DFT results

3R-silver cobalt oxide
functional: r²SCAN
magnetic moment: 0.00 μB per formula unit

Co3Si (Fm-3m)
functional: LAK
total spin moment per formula unit: 4.85 μB

Ca4Ag4BAs3S12 (R3)
functional: r²SCAN
net magnetic moment per f.u.: 0.00 Bohr magnetons

Lu2MoO6 (P321)
functional: r2SCAN+U
total spin moment: 0.00 μB/formula unit

LiO3Pa (P63/mmc)
functional: r²SCAN
magnetic moment: 0.00 μB/formula unit

Ag2F8InNi (P2/m)
functional: r2SCAN+rVV10
total spin moment: 1.00 μB/formula unit

Si3As2S3 (Cmc21)
functional: r2SCAN+rVV10
total magnetic moment per formula unit: 0.00 μB

RbBaAgVSe4 (I-4)
functional: vdW-DF-cx
remark: another spin order may be lower
magnetic moment: 1.00 μB per formula unit

Pd2ScSi (Pnma)
functional: r²SCAN
total spin moment per formula unit: 0.00 μB

H2KO6P2V (Cmc21)
functional: r2SCAN+U
total spin moment per formula unit: 2.00 μB

CrRh2Pb (I4/mmm)
functional: TM
net magnetisation: 0.00 μB per formula unit

Al2NiPd2Zn (Pmc21)
functional: r²SCAN
net magnetisation: 0.00 μB per formula unit

Ir4LaP4Y (P4mm)
functional: r²SCAN
net moment per formula unit: 0.00 μB

CoH2Mo4O8 (C2)
functional: r2SCAN+U
net magnetisation: 0.00 μB per formula unit

neltnerite (CaMn6O12Si)
functional: r2SCAN+U
remark: the magnetic order is undecided
magnetic moment: 24.0 μB per formula unit

Fe2Sb (P4/nmm)
functional: WC
remark: other calculations of this phase find no net moment
net magnetisation: 4.71 μB per formula unit